PET-OMat-S (machine-learned potential) predicts that PtHfSrAs₂ [#119] has a unit-cell volume of 231.1 Å³, a number of formula units Z of 2 and a volume per atom of 23.11 Å³. r2SCAN+SOC gives CuAu₃ [#139] a unit-cell volume (8 atoms) of 128.1 Å³. PBEsol predicts that SnGe2 [C2/m] has a cell volume (Z = 8) of 638.1 Å³. r2SCAN+rVV10 gives PdCuK₂Cl₆ [#4] a unit cell volume (Z = 2) of 486.2 Å³ and a volume per atom of 24.31 Å³. MACE-MPA-0 (machine-learned potential) gives GaNi₂CeAs [#107] a cell volume V (10 atoms) of 167.4 Å³ and a volume per atom of 16.74 Å³. r2SCAN+rVV10 gives In₃FrBr₈ [#164] a cell volume V (12 atoms) of 573.2 Å³. MACE-MPA-0 (machine-learned potential) predicts that CrLi₂O₃ [#15] has a unit cell volume (24 atoms) of 250.9 Å³ and a volume per atom of 10.45 Å³. revPBE predicts that Yb [#225] has a volume of the conventional unit cell of 151.2 Å³ and a number of atoms in the cell of 4. BLYP gives Al₄Co₂AgRu [#139] a unit-cell volume of 222.1 Å³ and a number of formula units Z of 2. r²SCAN gives ZnCa₂Sr [#63] a cell volume (16 atoms) of 598.2 Å³. r²SCAN predicts that ZnCaGe [#194] has a unit-cell volume of 129.7 Å³, a number of atoms in the cell of 6 and a volume per atom of 21.61 Å³. PBEsol predicts that RhIr [#166] has a unit cell volume (hexagonal axes) of 82.60 Å³ and a number of atoms in the cell of 6. r2SCAN+rVV10 predicts that AgTe₂ [#205] has a unit cell volume of 337.1 Å³ and a number of atoms in the cell of 12. r2SCAN+rVV10 gives Ba4B11O20F [Cmc21] a unit cell volume (144 atoms) of 1716 Å³. PBEsol predicts that Mn₃Pt₃Hf₂ [#47] has a unit cell volume of 120.9 Å³ and a number of formula units Z of 1. LDA predicts that HfHgN₂ [#166] has a cell volume V (hexagonal axes) of 171.1 Å³ and a number of atoms in the cell of 12. PET-OMAD-S (machine-learned potential) predicts that BeRbI₃ [#12] has a volume of the unit cell of 749.2 Å³ and a number of atoms in the cell of 20. PBEsol predicts that K2PtH4 [I4/mmm] has a cell volume (14 atoms) of 249.4 Å³. HSE06 predicts that ordered Rb₀.₅Li₀.₅ScO₂ [#194] has a volume of the unit cell of 196.8 Å³ and a number of atoms in the cell of 16. HSE06 gives TaSn₃Zr₂LiO₁₃ [#4] a conventional cell volume (40 atoms) of 471.6 Å³. r²SCAN predicts that GaCu₃Se₃ [#8] has a cell volume (14 atoms) of 278.7 Å³. r²SCAN gives Ti₄Li₃O₈ [#166] a cell volume (hexagonal axes, Z = 3) of 436.5 Å³. rev-vdW-DF2 gives Al₈Pt₃Hg [#221] a cell volume of 218.8 Å³ and a number of formula units Z of 1. MACE-MPA-0 (machine-learned potential) gives GaYSe₂ [#160] a cell volume (hexagonal axes) of 308.7 Å³ and a number of formula units Z of 3. MACE-MPA-0 (machine-learned potential) gives HfNbInC [P-3m1] a unit-cell volume (8 atoms) of 136.1 Å³. r²SCAN predicts that Ta₃Bi₂Ag₂La₂Sb₃O₂₂ [#195] has a volume of the conventional unit cell of 887.4 Å³ and a number of formula units Z of 2. PET-OMat-S+D3(BJ) (machine-learned potential) gives In₂S₃ [#166] a cell volume (hexagonal axes, Z = 3) of 332.2 Å³. PBE gives EuIr2BeSi [I4mm] a unit-cell volume of 166.8 Å³ and a number of atoms in the cell of 10. PET-OMat-S (machine-learned potential) gives InY₂N₃ [#164] a volume of the conventional unit cell (Z = 1) of 84.79 Å³. PBE gives LuB₂C [#55] a unit cell volume (16 atoms) of 162.4 Å³. PBEsol predicts that AlCrNbC [#187] has a cell volume V of 101.0 Å³, a number of atoms in the cell of 8 and a volume per atom of 12.63 Å³. PBEsol predicts that Cd₂GeSiP₄ [#82] has a unit cell volume of 344.1 Å³ and a number of formula units Z of 2.